crystal & symmetry & case & lab value & theory & result \\
\hline
AcHfO$_{3}$ & Pm$\bar{3}$m & - & - & r2SCAN, for the best-conducting or the mean polarisation & energy ħω_pl of the lowest plasma resonance (highest-conductivity or mean polarisation) 2.42 eV \\
Ru4CuGa3 & Im-3m & - & - & GGA-PBE & average volume per atom 14 Å^3/atom \\
γ-indium monoselenide & - & - & - & DD-r2SCANH with spin-orbit coupling & DD-r2SCANH minimum direct gap minus fundamental gap 0.00 eV \\
IrAsTe & Pmn2$_{1}$ & - & - & HSE & calculated band gap E$_{g}$ 0.6 eV \\
manganese arsenide & P4/nmm & - & MnAs (phase not stated): saturation moment per atom = 1.7 μB (saturation moment at 0 K) & r²SCAN & net magnetic moment μ 0.0 μB/atom \\
NbS$_{2}$ICl & Cm & - & - & r2SCAN+rVV10 & formation energy -0.9 eV/atom \\
ordered ZnS$_{0.5}$Se$_{0.5}$ & P3m1 & +1.6% biaxial strain in the (0001) plane & - & GGA-PBEsol & cell parameter a 3.937 angstrom; c-axis lattice parameter 6.308 angstrom; density 4.742 g/cm³; average distance from each atom to its closest neighbor 2.362 angstrom; smallest first-neighbour distance of selenium 2.427 angstrom; maximum first-shell Se–neighbour separation r$_{max}$ 2.449 angstrom \\
GdIrSi & Pnma & - & - & GGA-PBE & net magnetic moment μ 0.0 μB/atom \\